Calculated properties

1. Ti2GaSi [P21/m]: r²SCAN CIELAB lightness 76, a* value 1, CIE 1976 b* coordinate 3, CIE 1976 a,b chroma 3
2. Ba3In2Si3 [#63]: r²SCAN CIELAB lightness 76, a* value 0.00, CIE 1976 b* coordinate -3, CIE 1976 a,b chroma 3
3. ZnGaSn2 [#123]: r²SCAN CIELAB lightness 95, a* value 1, CIE 1976 b* coordinate -1, CIE 1976 a,b chroma 1
4. Y4GaPS2 [#10]: r²SCAN CIELAB lightness 64, a* value 2, CIE 1976 b* coordinate 3, CIE 1976 a,b chroma 4
5. NbPtAuZn [#99]: r²SCAN CIELAB lightness 79, a* value 1, CIE 1976 b* coordinate 10, CIE 1976 a,b chroma 10
6. CaYIrGa [Amm2]: r²SCAN CIELAB lightness 79, a* value -1, CIE 1976 b* coordinate 6, CIE 1976 a,b chroma 6
7. LaPtZn2 [#63]: r²SCAN CIELAB lightness 79, a* value -1, CIE 1976 b* coordinate 1, CIE 1976 a,b chroma 1
8. Co2GeP [#14]: r²SCAN CIELAB lightness 76, a* value 2, CIE 1976 b* coordinate 7, CIE 1976 a,b chroma 7
9. La2Ni2SbP [P-6m2]: r²SCAN CIELAB lightness 72, a* value 1, CIE 1976 b* coordinate 9, CIE 1976 a,b chroma 9
10. Ag2ZnAl [#25]: r²SCAN CIELAB lightness 90, a* value -1, CIE 1976 b* coordinate 3, CIE 1976 a,b chroma 4
11. Ta2Si [I4/mcm]: r²SCAN CIELAB lightness 77, a* value -1, CIE 1976 b* coordinate 0.00, CIE 1976 a,b chroma 1
12. YIn2Ga [#123]: r²SCAN CIELAB lightness 87, a* value -2, CIE 1976 b* coordinate 2, CIE 1976 a,b chroma 3